Simulation summary

formula	space group	functional	unit cell volume [Å³]	number of atoms in the cell
Hf2ZrS6	Cm, no. 8	r2SCAN	410.0	18